DD-RSH-CAM with spin-orbit coupling predicts that Ge1 Mg3 N4 Sr1 (Cm) has a computed lowest direct band-to-band transition energy minus band gap in DD-RSH-CAM of 0.02 eV.